Crystal & System & Functional & Remark & Result \\
\hline
glassy Hf$_2$Si$_2$N$_2$O$_5$ & C interstitial defect & HSE06 & this method missed its lab check in oxides; a learned potential made the glass & trap level σ over sites (vertical transition +3 → +2, energies from E$_v$) 0.56 eV; trap level σ over sites (vertical transition +2 → +1, energies from E$_v$) 0.35 eV; trap level σ over sites (vertical transition +1 → +2, energies from E$_v$) 0.77 eV; trap level σ over sites (vertical transition +1 → 0, energies from E$_v$) 0.45 eV; trap level σ over sites (vertical transition 0 → +1, energies from E$_v$) 0.70 eV; trap level σ over sites (vertical transition -1 → 0, energies from E$_v$) 0.54 eV \\
amorphous Y2O3 & Al on Y's site & HSE06 & this method missed its lab check; a learned potential made the glass; only 2 of 6 sites gave a value & trap level σ over sites (vertical transition +1 → 0, energies from E$_v$) 0.14 eV \\
amorphous Al2O3 & Ag on Al's site & HSE06 & this method missed its lab check; a learned potential made the glass & trap level σ over sites (vertical transition 0 → -1, energies from E$_v$) 0.52 eV; trap level σ over sites (vertical transition -1 → 0, energies from E$_v$) 0.51 eV; trap level σ over sites (vertical transition -1 → -2, energies from E$_v$) 0.65 eV; trap level σ over sites (vertical transition -2 → -1, energies from E$_v$) 0.33 eV \\